DFT results

Crystal  Space group  Functional  Result
orthorhombic platinum nickel silicide PtNiSi$_{2}$  Pmc2$_{1}$  MACE-MPA-0 (machine-learned potential)  unit-cell volume 109.7 Å³; number of formula units Z 2
tetragonal ordered Hf$_{0.5}$Zr$_{0.5}$SiO$_{4}$  I$\bar{4}$m2  PET-MAD-S 1.6 (machine-learned potential)  unit cell volume 260.8 Å³; number of atoms in the cell 24; volume per atom 10.87 Å³
InBiO2  P63/mmc  PET-OMat-S+D3(BJ) (machine-learned potential)  cell volume 152.4 Å³; number of atoms in the cell 8
trigonal Cd$_{2}$SSe  P3m1  DFT (LDA)  unit-cell volume 205.2 Å³; number of formula units Z 2; volume per atom 25.65 Å³
tetragonal C$_{3}$Si  P$\bar{4}$m2  rSCAN  cell volume 31.83 Å³; number of atoms in the cell 4; volume per atom 7.958 Å³
monoclinic rubidium chromium sulfide Rb$_{2}$CrS$_{3}$  C2/c  r²SCAN+rVV10  cell volume 649.0 Å³; number of formula units Z 4; volume per atom 27.04 Å³
monoclinic nickel arsenate  -  r²SCAN+U  unit cell volume 563.7 Å³; number of formula units Z 4; volume per atom 10.84 Å³
trigonal zirconium titanium arsenide Zr$_{3}$TiAs$_{4}$  P3m1  DFT-PBEsol  cell volume V 152.6 Å³; number of formula units Z 1